DFT results

tetragonal LaPd₄Bi₄ (space group I4/m, #87) was studied in r2SCAN+rVV10, where its B0 equals 68 GPa.
CrPt8 (space group I4/mmm) was studied in r2SCAN, where its Fermi-level DOS including spin-orbit effects equals 1.44 per eV per atom and its E_coh with spin-orbit coupling equals 5.12 eV per atom.
tetragonal TiTaPd₂ (space group P4/mmm, #123) was studied in r2SCAN, where its closest Ti–Pd contact distance equals 2.78 Å and its smallest tantalum–tantalum separation d_min equals 2.81 Å.
H vacancy in C20H44Li2N4 (space group P-1) (site 2i at 0.46 0.12 0.08) was studied in r2SCAN+rVV10 with HSE06 band edges (remark: further charges may be stable), where its no. of unpaired e⁻ (charge 0) equals 1 and its no. of unpaired e⁻ (charge -1) equals 0.00.
Within r2SCAN+rVV10, a Pnma BeAl₂O₄(100)/P6₃mc BeO(101̄0) stack is found to have a work of separation of 3.17 J m-2, a minimum distance across the interface d_min of 1.64 Å and an interface dipole potential of -0.0355 eV.
Within r2SCAN, CaSc5In3 (space group P63/mcm) is found to have a Drude plasma frequency of 1.91 eV, a Fermi-surface rms average of vF of 2.23 ×10⁵ m/s, a ρ0λ product of 35.3 ×10⁻¹⁶ Ω m², a minimum plasma frequency of 1.61 eV, a Drude plasma energy (maximum over directions) of 2.41 eV and a figure of merit ρλ along the optimal transport axis of 21.1 ×10⁻¹⁶ Ω m².
monoclinic CaAu₂GeS₂Se₂ (space group C2, #5) ((100) in-plane biaxial strain of -1.2%) was studied in HSE06+D3, where its computed band gap equals 2.0 eV.
orthorhombic Na₂Y(CO₃)F₃ (space group Pbca, #61) was studied in r2SCAN, where its per-atom electron population of the occupied F(2p) states equals 5.7 and its F 2p-band center vs. VBM (occupied states) equals -3.08 eV.
Y6TaO12 (space group R-3) was studied in r2SCAN and PBEsol, where its frequency of the strongest IR mode equals 317 cm-1, its highest infrared intensity among the vibrational modes equals 5950 km/mol, its IR intensity summed over all modes equals 17783 km/mol and its highest polar longitudinal optical phonon frequency equals 584 cm-1.
Within r2SCAN+SOC, tetragonal Y₂RePt₃Si₄ (space group P4̄m2, #115) ((001) in-plane biaxial strain of +3%) is found to have a near-Fermi-level density of states (DOS, window half-width ≈ 0.2 eV) of 0.358 states/eV per atom, a strain energy of 23.86 meV per atom and a mean biaxial stress (tension positive) of 7.346 GPa.
Within r2SCAN, cubic LaRhSi (space group P2₁3, #198) is found to have a volume-normalised absorption cross-section of a small spherical particle in water over 400–700 nm of 17 μm²/μm³ and a volume-normalised absorption cross-section of a small spherical particle in water over 700–1350 nm of 4.1 μm²/μm³.
Within WC, a sheet of monoclinic Hf₂SnS₄Se₂ (space group Cm, #8) (1-layer) is found to have a computed lowest direct bandgap of 1.315 eV.
Tb9Sb5O5 (space group P4/n) was studied in r2SCAN, where its ε′(633 nm) equals 11 and its imaginary part of the dielectric function at 633 nm equals 4.6.
Within r2SCAN+rVV10 with HSE06 band edges, a film of Fm3̄m ZrO₂(111) on P4₂/mnm TiO₂(100) is found to have a valence band lineup (ZrO₂ measured from TiO₂) of -0.35 eV and a conduction band lineup (ZrO₂ measured from TiO₂) of 1.27 eV.
Within r2SCAN+U+rVV10, CsTi(C2O4)2·5H2O (space group P21/m) is found to have a band gap pressure coefficient of -57.0 meV/GPa, a computed volumetric deformation potential of the energy gap of 1.46 eV, a computed direct band gap deformation potential ∂Eg,dir/∂ln V of 1.56 eV and an inverse volume compressibility of 25.7 GPa.
Within r2SCAN+rVV10, trigonal Rb₃Ag₂CaCl₉ (space group P3̄m1, #164) is found to have an ε′(633 nm) of 0.56 and an imaginary part of the dielectric function at 633 nm of 1.1.
hexagonal ScAlSi (space group P6̄2m, #189) was studied in r2SCAN, where its ΔEf equals -0.6 eV per atom.
Within r2SCAN+rVV10, trigonal AuWSe₃ (space group P3̄m1, #164) is found to have a ΔEf of -0.2 eV per atom.
Ba4SrCa3 (space group Pmn21) was studied in r2SCAN, where its G-modulus equals 7.3 GPa, its Young's modulus E equals 18.1 GPa, its Poisson coefficient equals 0.23, its density equals 2.82 g/cc, its inverse volume compressibility equals 11.2 GPa and its universal anisotropy index A^U equals 0.39.
Within r2SCAN, L1₁-ordered PtCu is found to have a Vzz(Cu) of -2.46 ×10²¹ V/m², an asymmetry parameter η of the Cu EFG tensor of 0.00, an abs(CQ) for Cu of 13.1 MHz and a highest nuclear quadrupole resonance frequency of copper of 6.55 MHz.
A (111) slab of cubic Ni₂FeO₄ (space group Fd3̄m, #227) (top layer a half layer of Ni, then Fe) was studied in r2SCAN, where its half the trace of the surface stress tensor (tensile positive) equals -0.4 N/m.
VRhGa (space group P-62m) was studied in r2SCAN with spin–orbit coupling, where its magnetocrystalline anisotropy K equals 0.40 MJ/m³ and its magnetocrystalline anisotropy energy equals 0.10 meV per magnetic atom.
Within r2SCAN, tetragonal MgAgAu₂ (space group I4̄m2, #119) is found to have a Fermi-level density of states of 0.27 per eV per atom.
As measured, AlAs (F-43m) has a zone-centre LO phonon of 48 meV (300 K). Within r2SCAN, wurtzite AlAs (space group P63mc) is found to have a frequency of the strongest IR mode of 357 cm-1, a highest infrared intensity among the vibrational modes of 439 km/mol, an IR intensity summed over all modes of 692 km/mol and a highest polar longitudinal optical phonon frequency of 398 cm-1.